First-principles data

LiCaUF8 (I-4) by HSE => sizes of the largest moments within atomic spheres (U) 0.87 μB
BaCdCoF6 (P-31c, No. 163) by HSE => sizes of the largest moments within atomic spheres (Co) 2.66 μB
O12Rb2Te3Tm (R-3m, No. 166) by HSE (remark: 4f moments left out) => sizes of the largest moments within atomic spheres (O) 0.10 μB
Cl9K3NaNi2 (P-3m1, No. 164) by HSE => sizes of the largest moments within atomic spheres (Ni) 1.53 μB
C2Na5Ni2O14P2 (Pm, No. 6) by HSE => sizes of the largest moments within atomic spheres (Ni) 1.73 μB, sizes of the largest moments within atomic spheres (O) 0.11 μB
TlCrP2O7 (P21/c) by HSE => sizes of the largest moments within atomic spheres (Cr) 2.43 μB
As2CeLaO8 (I-4m2, No. 119) by HSE => sizes of the largest moments within atomic spheres (Ce) 0.95 μB
O3-NaS2Ti (R-3m, No. 166) by HSE => sizes of the largest moments within atomic spheres (Ti) 0.81 μB
C24H22CuN4O8 (P-1, No. 2) by HSE => sizes of the largest moments within atomic spheres (Cu) 0.72 μB
Cl12CuFr4Sb2 (C2/m, No. 12) by HSE => sizes of the largest moments within atomic spheres (Cu) 0.61 μB
RbAgRhF6 (P312) by HSE => sizes of the largest moments within atomic spheres (Rh) 0.63 μB
Ce2N6SmY3 (C2/m, No. 12) by HSE (remark: 4f moments left out) => sizes of the largest moments within atomic spheres (Ce) 0.80 μB
Cr3CsF9 (P6/mmm, No. 191) by HSE => sizes of the largest moments within atomic spheres (Cr) 2.73 μB
MnO7RuSr3 (I4mm, No. 107) by HSE => sizes of the largest moments within atomic spheres (Mn) 3.07 μB, sizes of the largest moments within atomic spheres (Ru) 1.35 μB, sizes of the largest moments within atomic spheres (O) 0.21 μB
BaMn(PO4)ClF (P21/c) by HSE => sizes of the largest moments within atomic spheres (Mn) 3.32 μB
VS4At (P-1) by HSE => sizes of the largest moments within atomic spheres (V) 1.12 μB
O8P2SnV (P21/m, No. 11) by HSE => sizes of the largest moments within atomic spheres (V) 2.24 μB
C2H14Cl2CuN10O14 (P-1, No. 2) by HSE => sizes of the largest moments within atomic spheres (Cu) 0.73 μB
O9V4 (Pnma, No. 62) by HSE => sizes of the largest moments within atomic spheres (V) 0.70 μB
SrFe2(SO3)4 (P2/m) by HSE => sizes of the largest moments within atomic spheres (Fe) 4.07 μB
Mg2MnO6Sb (P1, No. 1) by HSE => sizes of the largest moments within atomic spheres (Mn) 3.34 μB
TlSrMn2Br8 (P-3) by HSE => sizes of the largest moments within atomic spheres (Mn) 4.28 μB
monoclinic As2Ni3O8 by HSE => sizes of the largest moments within atomic spheres (Ni) 1.72 μB